HgZn2SeTe2 in P3m1 by r²SCAN (remark: doubtful: the gap is so narrow that the bands may be inverted) → conduction-band effective mass 0.05 m_e
NaBiSe2 in R-3m, on the lattice of NaErSe2 by r²SCAN → wavenumber of the lowest-lying optical phonon at the Brillouin zone centre (negative if imaginary) 78.15 cm-1
C4H2CsN3O4 in P21/c by r2SCAN+rVV10 → electron effective mass mn* (density of states) 3.1 m_e, effective density of states for electrons at T = 300 K 1.4e+20 cm^-3, E_CB2 − E_CB1 0.06 eV, effective mass of holes 11 m_e, density of states effective mass of holes 12 m_e, effective density of states for holes at T = 300 K 1e+21 cm^-3
CdIrF6 in R-3 by r²SCAN → elastic modulus c15 -3.9 GPa
Nb2Ru3Ni3Al4 in P1, neutral V(Al) (next to 5 Al, 1 Nb, 4 Ni and 4 Ru), 36-atom cell, from the pure elements by optPBE-vdW (remark: doubtful: it includes the strain energy of another functional's geometry) → formation energy E_f 2.3 eV
Sb5O6(PO4) in P212121 by r²SCAN → calculated minimum vertical gap between the valence and conduction bands 3.67 eV, calculated Eg^SOC 3.60 eV
AuAgCu2 in Pmmm by PET-OMat-S (machine-learned potential) → E_form 0.0 eV atom⁻¹
HfZrAg3 in P4/nmm by r²SCAN → shear modulus μ 48.7 GPa, Young's modulus E 129 GPa, Poisson's ratio ν 0.33, crystallographic density Dx 10.3 g cm⁻³, modulus of hydrostatic compression 124 GPa, AU 2.1
In (indium metal) in P63/mmc by r²SCAN → ratio of absorption cross-section to particle volume for a small sphere suspended in water at wavelengths of 400 to 700 nm 3.1 μm²/μm³, ratio of absorption cross-section to particle volume for a small sphere suspended in water at wavelengths of 700 to 1350 nm 0.82 μm²/μm³
tetragonal WSi2(110) on orthorhombic MgB7(001) by r2SCAN+rVV10 → minimum interfacial distance 2.04 Å, interface dipole 0.35 eV
La2Pd2O5 in P42/m, Mg on La's site, in the growth that favours it most by r2SCAN with HSE06 band edges (remark: further charges may be stable) → formation energy for EF in the middle of the band gap 1.14 eV
TaNbIn in I4mm by PET-OMat-S (machine-learned potential) → B0 136 GPa
AcScF6 in R-3, V(F), in the growth that favours it most by r2SCAN with HSE06 band edges → charge-state +1 formation energy (EF at the VB maximum) -6.24 eV, charge-state 0 formation energy (EF at the VB maximum) 1.03 eV, charge-state -1 formation energy (EF at the VB maximum) 9.27 eV
Sc2Ir5P2 in P4/mmm by r²SCAN → main component Vzz of the EFG tensor at P 3.41 ×10²¹ V/m², phosphorus electric field gradient (EFG) asymmetry parameter 0.00
SrYS2 in P4/mmm by r²SCAN → E_form -2.3 eV atom⁻¹
Cu5Ge in C2/m by r²SCAN → elastic modulus c44 75.5 GPa, elastic modulus c55 39.1 GPa, elastic modulus c66 68.0 GPa, elastic modulus c15 30.3 GPa, elastic modulus c25 5.5 GPa, elastic modulus c35 -30.4 GPa
Bi3Te in Pmmn by r2SCAN+rVV10 → ρλ figure of merit along the worst transport axis 8.96 ×10⁻¹⁶ Ω m²
NaCaF4 in C2/m by HSE → calculated band gap 2.6 eV
Ag2Al2TeS3 in C2, F(Te), in the growth that favours it most by r2SCAN with HSE06 band edges → formation energy for EF in the middle of the band gap 1.51 eV
Y2Ir4GeSi3 in P-4m2 by r²SCAN → E_form -1.1 eV atom⁻¹
Te2SO7 in Pmn21 by r2SCAN+rVV10 → u_rms(O) along a at 298 K 0.116 Å, rms displacement u_rms of O along [010] at T = 298 K 0.116 Å, r.m.s. amplitude of thermal vibration of O along the c-axis at T = 298 K 0.123 Å
spinel CoFe2O4 in Fd-3m, at 300 K by r2SCAN+U → 50% quantile of the κL-weighted phonon frequency distribution 61 cm-1, 90% quantile of the κL-weighted phonon frequency distribution 154 cm-1
MgSnGe2O6 in R3, sheet, 1 layer by HISS (remark: doubtful) → CBM depth below vacuum 1.8 eV
NaCeNiS3 in Cmcm by HSE → calculated band gap 0.0 eV
MgTi11O20 in Cm by r2SCAN+U → average QTAIM charge of Mg 1.77 e, average QTAIM charge of Ti 2.21 e, average QTAIM charge of O -1.30 e
Y2Sc4Al3C3 in C2/c by r²SCAN → E_form -0.6 eV atom⁻¹
amorphous aluminum silicon oxynitride (Si/(Al+Si) = 0.3, N/(N+O) = 0.25) by r2SCAN+rVV10 (remark: a learned potential made the glass) → optical relative permittivity ε_opt 3.05, ε_static 8.06
phosphorene/SiH heterobilayer by HSE06 with r2SCAN's spin-orbit shift → calculated bandgap of SiH 2.91 eV, calculated bandgap of phosphorene 1.55 eV
Ti2S3Se in P3m1 by PBEsol+DMFT → max. long-lived d moment (PM state) 0.091 μB, largest instantaneous d-shell moment m_inst 1.476 μB, quasiparticle mass renormalisation 1.070
SnSi7 in Amm2, on the lattice of GeSi7 by HSE → calculated band gap 0.6 eV
C21H14BrClN2 in P-1, S(Cl) by r2SCAN+rVV10 with HSE06 band edges (remark: Its formation energy is below zero at every Fermi level, so either the crystal takes up this defect in bulk, or a competing phase that would limit it isn't listed) → number of unpaired spins in charge state 0 1, number of unpaired spins in charge state -1 0.00
bixbyite In2O3 in Ia-3, Zn on In's site next to Zn on In's site by HSE → E_bind (positive means attraction) for Fermi level in the middle of the gap 0.46 eV, E_bind (positive means attraction) for Fermi level at the conduction band minimum -0.34 eV, E_bind (positive means attraction) for neutral defects 1.45 eV